DFT results

According to PBEsol, ordered Hg0.5Zn0.5Te (P-4m2, No. 115) has a cell volume V (4 atoms) of 124.1 Å³ and a volume per atom of 31.03 Å³.
According to PBEsol, LiKHgTe (F-43m) has a volume of the unit cell of 448.8 Å³ and a number of atoms in the cell of 16.
According to r2SCAN, LiMn2N3 (Cmc21, No. 36) has a cell volume V (24 atoms) of 260.4 Å³ and a volume per atom of 10.85 Å³.
According to r2SCAN, stannite Cu2CdSnS4 (I-42m) has a unit-cell volume (16 atoms) of 339.1 Å³.
According to HSE06, PtPd6Cu (Fm-3m) has a unit cell volume of 467.2 Å³ and a number of atoms in the cell of 32.
According to PW91, Ni2GeSi (P21/m, No. 11) has a unit-cell volume of 104.7 Å³ and a number of formula units Z of 2.
At the PET-OMat-S (machine-learned potential) level, Mg5PrY2 (I4/mmm) shows a unit cell volume of 428.4 Å³ and a number of atoms in the cell of 16.
At the PET-OMat-S (machine-learned potential) level, CrMn3Ge4 (R3, No. 146) shows a volume of the unit cell (hexagonal axes, Z = 3) of 333.1 Å³.
At the HSE06 level, Mg2BiS (R-3m, No. 166) shows a volume of the conventional unit cell (hexagonal axes, Z = 3) of 264.4 Å³ and a volume per atom of 22.04 Å³.
At the SevenNet-0 (machine-learned potential) level, Mo4Co3Ir (Pmm2, No. 25) shows a cell volume (Z = 1) of 107.9 Å³.
At the r2SCAN level, Zn7Ga2 (P-31m, No. 162) shows a cell volume of 135.7 Å³ and a number of atoms in the cell of 9.
At the PET-OMat-S (machine-learned potential) level, Ti4PtPd (P4/mmm, No. 123) shows a volume of the conventional unit cell of 96.63 Å³, a number of atoms in the cell of 6 and a volume per atom of 16.10 Å³.
According to optB86b-vdW, Al3BN2As2 (P3m1, No. 156) has a unit cell volume (Z = 1) of 113.7 Å³.
According to r2SCAN, LaIr3B2 (P6/mmm, No. 191) has a volume of the unit cell (Z = 1) of 83.34 Å³.
At the HSE06 level, NaLiNi2O4 (P-1, No. 2) shows a unit cell volume of 73.14 Å³ and a number of formula units Z of 1.
According to LAK, 2H-AuAlO2 (P63/mmc) has a cell volume V (8 atoms) of 92.20 Å³ and a volume per atom of 11.53 Å³.
According to PET-OMAD-S (machine-learned potential), Lu3GeS2 (P-3m1, No. 164) has a volume of the unit cell of 121.3 Å³ and a number of atoms in the cell of 6.
At the r2SCAN+rVV10 level, AgMg2InTe4 (I-4, No. 82) shows a volume of the unit cell of 534.4 Å³ and a number of formula units Z of 2.
At the PBEsol level, InGa2Al2N5 (Imm2, No. 44) shows a unit-cell volume of 234.7 Å³ and a number of formula units Z of 2.
At the HSE06+D3 level, Ca3Cd7(OH)10Cl10 (P2/m, No. 10) shows a volume of the unit cell of 638.8 Å³ and a number of formula units Z of 1.
At the r2SCAN level, PrTa3O9 (P21/m, No. 11) shows a conventional cell volume (Z = 2) of 338.0 Å³.
At the r2SCAN level, SrIBr (P-3m1, No. 164) shows a volume of the conventional unit cell of 259.6 Å³ and a number of formula units Z of 2.
According to BEEF-vdW, LaPdAl (P-6m2, No. 187) has a volume of the conventional unit cell of 71.87 Å³, a number of atoms in the cell of 3 and a volume per atom of 23.96 Å³.
According to r2SCAN+rVV10, 2H-VS2 (P63/mmc) has a unit cell volume (Z = 2) of 106.3 Å³ and a volume per atom of 17.72 Å³.
At the PET-OMat-S (machine-learned potential) level, In3GaN4 (P-43m) shows a cell volume V (8 atoms) of 119.3 Å³.
According to HISS+SOC, ordered CuInS0.5Se1.5 (C2, No. 5) has a unit cell volume (16 atoms) of 378.5 Å³ and a volume per atom of 23.66 Å³.
According to PET-OMat-S+D3(BJ) (machine-learned potential), NiBr2 (R-3m) has a unit cell volume (hexagonal axes) of 206.1 Å³ and a number of formula units Z of 3.
According to PBE+D3(BJ), SbTaBi2I2 (P-6m2) has a unit-cell volume of 170.9 Å³ and a number of formula units Z of 1.
According to PBEsol, Ca2LaGa6 (P6/mmm, No. 191) has a unit cell volume of 203.0 Å³ and a number of atoms in the cell of 9.
According to r2SCAN, PtHfTeSe6 (P1, No. 1) has a cell volume V (Z = 4) of 1035 Å³.
At the WC level, HfZrCu2 (P4mm, No. 99) shows a unit cell volume of 66.81 Å³ and a number of formula units Z of 1.
At the PBEsol level, Mg2ZnO3 (Cmc21, No. 36) shows a volume of the unit cell (Z = 4) of 284.6 Å³ and a volume per atom of 11.86 Å³.